Calculated properties

Q: What does PBEsol give for hexagonal LiBa2AgAs2 [P-6m2]?
A: The computed energy gap is 0.5 eV.

Task: estimate the r2SCAN result for a (11-20)-oriented surface of trigonal ordered Ga0.2Al0.8N [P3m1].
Answer: surface energy 2.4 J m-2

Q: What does r2SCAN + spin-orbit coupling give for electrons in monoclinic YSe2 (yttrium diselenide) [P2_1/c] (remark: The undoped crystal's own electrons and holes change the coefficient by 10 μV/K or more up to 10¹⁸ per cm³ at 300 K, up to 10¹⁹ at 600 K and up to 10²⁰ at 900 K, and the second set's often at heavier doping and lower temperature too. Those values, of which some even have their sign reversed, hang on the gap, and on giving electrons and holes the same relaxation time. r2SCAN usually makes a gap too narrow. HSE06 gives these bands a gap of 0.54 eV)?
A: The Seebeck coefficient S at T = 900 K and doping concentration 1e+18 cm⁻³ is 183 uV/K, the Seebeck coefficient S at T = 900 K and doping concentration 1e+19 cm⁻³ is 105 uV/K, the Seebeck coefficient S at T = 900 K and doping concentration 1e+20 cm⁻³ is -130 uV/K and the Seebeck coefficient S at T = 900 K and doping concentration 1e+21 cm⁻³ is -99 uV/K.

Q: What does PBE0 give for triclinic RbTlEr4Ta2W4O24 [P-1]?
A: The total (electronic + ionic) dielectric constant is 9.

Task: estimate the PBEsol result for Na2CuBi [Cmcm].
Answer: lowest q = 0 optical phonon frequency ν_opt (minus sign if imaginary) 56.23 cm^-1

Q: What does PBEsol give for tetragonal HfNbF6 [P4/mmm] (P4/mmm ordering, 33% unlike pairs)?
A: The volume per atom is 17 Å³ per atom.

Task: estimate the r2SCAN+rVV10 with HSE06 band edges result for a missing bismuth atom (v_{Bi}) in orthorhombic Ba2CaBi2 [Cmc2_1] (on the 4a site, fractional coordinates 0, 0.18, 0.74).
Answer: ZPL energy for electron capture by the +2 charge state 0.84 eV, relaxation energy for electron capture in charge state +2 0.22 eV, average phonon energy ⟨ħω⟩ for electron trapping at a defect of charge +2 13 meV, lower bound to the Huang-Rhys S factor for electron capture at a centre in charge state +2 16.9, classical electron capture barrier for charge state +2 0.43 eV and peak photon energy emitted if electron capture by the +2 charge state is radiative 0.62 eV

Task: estimate the r2SCAN result for monoclinic Hf2Ti2C3 [C2/m].
Answer: G 151 GPa and elastic modulus 359 GPa

Q: What does r2SCAN give for Sc2Ti4Ge3C3 [C2/c]?
A: The Sc 3d electron count per atom (filled states) is 1.8, the Ti 3d electron count per atom (filled states) is 2.8, the Ti 3d-band center vs. EF (occupied states) is -2.56 eV, the Ge 4s electron count per atom (filled states) is 1.5, the Ge 4s-band center vs. EF (occupied states) is -8.57 eV and the Ge 4p electron count per atom (filled states) is 2.9.

Q: What does r2SCAN with hybrid band edges give for amorphous Ta0.6Al0.4O1.8N0.2 on GaN (remark: a learned potential made the glass; this method failed a lab check: barrier for electrons)?
A: The conduction-band offset ΔEc (Ta0.6Al0.4O1.8N0.2 relative to GaN) is 1.33 eV.

Task: estimate the r2SCAN result for tetragonal SrCoAl6 [P4/mmm].
Answer: reflectivity at 450 nm 53 %, reflectivity at 550 nm 54 %, reflectivity at 633 nm 50 % and reflectivity at 650 nm 48 %

Q: What does r2SCAN with HSE06 band edges give for a Ti2N/diamond(111) stack (remark: this method failed its lab check)?
A: The barrier height ΦBn is 4.13 eV and the barrier height ΦBp is 1.17 eV.

Q: What does DD-RSH-CAM with spin-orbit coupling give for claudetite (arsenic trioxide) (using the r2SCAN-rVV10 relaxed structure)?
A: The computed energy gap is 6.2 eV.
In experiments on it, the band gap is 4.0 eV (monoclinic).

Task: estimate the r2SCAN with HSE06 band edges result for TaSi2 on CdS(0001) (remark: this method failed a lab check: a barrier's change between two contacts on one III–V crystal; this method failed a lab check: a barrier's change between two nitrides or other such compounds on Si or Ge).
Answer: barrier height ΦBn 0.0310 eV and barrier height ΦBp 2.13 eV

Q: What does r2SCAN give for triclinic Fe2Al13 [P-1]?
A: The G is 57.2 GPa, the elastic modulus is 144 GPa, the ν is 0.26, the ρ_calc is 3.44 g/cm³, the hydrostatic bulk modulus is 99.8 GPa and the universal elastic anisotropy (AU) is 0.20.

Q: What does SevenNet-0 (machine-learned potential) give for monoclinic InAl3N3Sb [Pm] (remark: doubtful: it relaxed to a cell whose proportions differ from the given one's by over 8%)?
A: The lowest q = 0 optical phonon frequency ν_opt (minus sign if imaginary) is 20.87 cm^-1.